First-principles data

With r²SCAN with HSE06 band edges, we obtain for S vacancy in Zn8Se7S (space group F-43m) a (+2/0) defect level above the top of the valence band of 1.43 eV and a (+2/0) defect level below the bottom of the conduction band of 1.04 eV.

Calculations on a tellurium–cadmium divacancy (VTe–VCd) in zinc-blende CdTe (space group F-43m) with r²SCAN yield a (+2/0) defect level above the top of the valence band of -0.20 eV.

With r²SCAN with HSE06 band edges, we obtain for thulium replacing magnesium (TmMg) in Mg2TaN3 (space group C2/m) (4g site at (0, 0.34, 0)) (remark: further charges may be stable; 4f levels left out) a (+1/0) defect level above the top of the valence band of 2.13 eV and a (+1/0) defect level below the bottom of the conduction band of 0.00 eV.

Calculations on interstitial S in Cd3TeS2 (space group Fdd2) with r²SCAN+rVV10 with HSE06 band edges yield a (+1/0) defect level above the top of the valence band of 0.20 eV and a (+1/0) defect level below the bottom of the conduction band of 1.47 eV.

Calculations on interstitial Ta in sulvanite-type Cu3TaS4 (space group P-43m) with r²SCAN with HSE06 band edges yield a (+3/+2) defect level above the top of the valence band of 0.23 eV, a (+3/+2) defect level below the bottom of the conduction band of 2.69 eV, a (+2/+1) defect level above the top of the valence band of 0.89 eV, a (+2/+1) defect level below the bottom of the conduction band of 2.03 eV, a (+1/0) defect level above the top of the valence band of 2.06 eV and a (+1/0) defect level below the bottom of the conduction band of 0.86 eV.

Calculations on molybdenum replacing rhenium (MoRe) in LiBa2ReN4 (space group P21/m) with r²SCAN with HSE06 band edges yield a (0/-1) defect level above the top of the valence band of 0.95 eV and a (0/-1) defect level below the bottom of the conduction band of 1.87 eV.

Calculations on a sulfur vacancy (VS) in BiGaIr2S6 (space group P21/m) (site multiplicity 2, Wyckoff letter e, coordinates 0.05 0.25 0.8) with HSE (remark: further charges may be stable) yield a (+1/0) defect level above the top of the valence band of 0.09 eV, a (+1/0) defect level below the bottom of the conduction band of 1.55 eV, a (0/-2) defect level above the top of the valence band of 0.89 eV and a (0/-2) defect level below the bottom of the conduction band of 0.75 eV.

Calculations on the nitrogen self-interstitial (N_i) in La(CN2)Cl (space group P21/m) with r²SCAN with HSE06 band edges (remark: further charges may be stable) yield a (-1/-3) defect level above the top of the valence band of 3.00 eV and a (-1/-3) defect level below the bottom of the conduction band of 1.66 eV.

With HSE, we obtain for a zinc vacancy (VZn) in ZnAlPSe (space group R3m) (remark: further charges may be stable) a (-1/-2) defect level above the top of the valence band of 1.32 eV and a (-1/-2) defect level below the bottom of the conduction band of 1.59 eV.

With r²SCAN with HSE06 band edges, we obtain for aluminum replacing zinc (AlZn) in stannite-type CuZn2InSe4 a (+1/0) defect level above the top of the valence band of 1.42 eV and a (+1/0) defect level below the bottom of the conduction band of 0.01 eV.

With HSE, we obtain for a hydrogen interstitial defect (H_i) in sillenite-type Bi12SiO20 a (+1/-1) defect level above the top of the valence band of 2.92 eV and a (+1/-1) defect level below the bottom of the conduction band of 0.69 eV.

Calculations on O vacancy in Ca2Al2O5 (space group Fmmm) (site 8f at 0.25 0.25 0.25) with HSE (remark: further charges may be stable) yield a (+2/+1) defect level above the top of the valence band of 3.01 eV, a (+2/+1) defect level below the bottom of the conduction band of 2.15 eV, a (+1/0) defect level above the top of the valence band of 3.73 eV and a (+1/0) defect level below the bottom of the conduction band of 1.43 eV.

With r²SCAN, we obtain for sulfur replacing hafnium (SHf) in O0.6667Hf0.3333 glass (mean value for the sites sampled) (remark: the same calculation in HSE06 failed its lab check; a learned potential made the glass) a (+2/+1) defect level above the top of the valence band of 2.85 eV, a (+1/0) defect level above the top of the valence band of 0.50 eV, a (0/-1) defect level above the top of the valence band of 3.15 eV and a (+2/0) defect level above the top of the valence band of 1.68 eV.

Calculations on scandium replacing zinc (ScZn) in B4 ZnO with DD-RSH-CAM (remark: further charges may be stable) yield a (+1/0) defect level above the top of the valence band of 3.89 eV and a (+1/0) defect level below the bottom of the conduction band of 0.03 eV.

With r²SCAN, we obtain for a complex of a lithium interstitial defect and manganese replacing gallium (Li_i–Mn_Ga) in hexagonal GaN a (+2/+1) defect level above the top of the valence band of 0.38 eV and a (+1/0) defect level above the top of the valence band of 0.93 eV.

With r²SCAN+rVV10 with HSE06 band edges, we obtain for selenium replacing iodine (SeI) in TmOI (space group P4/nmm) (remark: 4f levels left out) a (+1/0) defect level above the top of the valence band of 0.70 eV, a (+1/0) defect level below the bottom of the conduction band of 3.57 eV, a (0/-1) defect level above the top of the valence band of 0.95 eV and a (0/-1) defect level below the bottom of the conduction band of 3.32 eV.

Calculations on a complex of a hydrogen interstitial defect and a hydrogen interstitial defect (H_i–H_i) in α-Al2O3 with PBE0 yield a (+2/0) defect level above the top of the valence band of 4.50 eV and a (0/-2) defect level above the top of the valence band of 7.52 eV.

With DD-RSH-CAM, we obtain for boron replacing nitrogen (BN) in beta-Si3N4 (2c site (1/3, 2/3, 0.25)) a (+2/+1) defect level above the top of the valence band of 0.94 eV, a (+2/+1) defect level below the bottom of the conduction band of 5.98 eV, a (+1/0) defect level above the top of the valence band of 1.49 eV, a (+1/0) defect level below the bottom of the conduction band of 5.42 eV, a (0/-1) defect level above the top of the valence band of 4.39 eV and a (0/-1) defect level below the bottom of the conduction band of 2.53 eV.

With r²SCAN+rVV10 with HSE06 band edges, we obtain for nitrogen replacing sulfur (NS) in GaS (space group P-6m2) (crystallographic position 2i, (x, y, z) = (2/3, 1/3, 0.15)) a (0/-1) defect level above the top of the valence band of 0.58 eV and a (0/-1) defect level below the bottom of the conduction band of 1.82 eV.